We ran r²SCAN on Li2MnVSe4 (space group P2/m, monoclinic) and found that its conventional cell volume (8 atoms) is 150.6 Å³ and its volume per atom is 18.83 Å³. When ZrTiSi (space group I4/mmm, tetragonal) is calculated with TM, the cell volume (Z = 4) is 207.7 Å³. When monoclinic HfO2 (space group P21/c) is calculated with WC, the volume of the conventional unit cell (Z = 4) is 136.5 Å³. We ran GGA-PBEsol on Ag2Pb2Se3 (space group C2/m, monoclinic) and found that its unit cell volume is 346.5 Å³ and its number of formula units Z is 2. We ran GGA-PBEsol on Ba2PdAuP2 (space group P-6m2, hexagonal) and found that its volume of the conventional unit cell is 145.1 Å³, its number of atoms in the cell is 6 and its volume per atom is 24.18 Å³. We ran SevenNet-l3i5 (machine-learned potential) on InCu3O2 (space group R-3m, rhombohedral) and found that its unit cell volume (hexagonal axes) is 278.6 Å³ and its number of atoms in the cell is 18. When ZnB4Sn (space group Pmmm, orthorhombic) is calculated with GGA-PBEsol, the volume of the conventional unit cell is 62.80 Å³, the number of atoms in the cell is 6 and the volume per atom is 10.47 Å³. We ran HSE on Ni4CuRhAl8 (space group Cmmm, orthorhombic) and found that its unit-cell volume is 385.6 Å³ and its number of formula units Z is 2. We ran r²SCAN on CrMnRuAl (space group F-43m, cubic) and found that its volume of the conventional unit cell (Z = 4) is 219.4 Å³. When W2FeB2 (space group Immm, orthorhombic) is calculated with r²SCAN, the unit cell volume (Z = 2) is 103.4 Å³ and the volume per atom is 10.34 Å³. We ran r2SCAN+rVV10 on AgIn4SnSe8 (space group R3m, rhombohedral) and found that its cell volume (hexagonal axes) is 1113 Å³, its number of formula units Z is 3 and its volume per atom is 26.51 Å³. We ran r2SCAN+rVV10 on MnOCl (space group P21/m) and found that its cell volume V (6 atoms) is 98.28 Å³. When CIPS (CuInP2S6) (space group Cc) is calculated with r2SCAN+rVV10, the unit cell volume (Z = 4) is 842.0 Å³. We ran r²SCAN on RbAu2In2 (space group C2/m, monoclinic) and found that its unit-cell volume is 277.1 Å³, its number of formula units Z is 2 and its volume per atom is 27.71 Å³. When Zr2CSn MAX phase (space group P63/mmc, hexagonal) is calculated with PET-MAD-S 1.6 (machine-learned potential), the unit-cell volume (Z = 2) is 145.3 Å³. We ran GGA-PBEsol on Ta2Mo3 (space group R-3m, rhombohedral) and found that its volume of the unit cell (hexagonal axes) is 242.2 Å³, its number of formula units Z is 3 and its volume per atom is 16.15 Å³.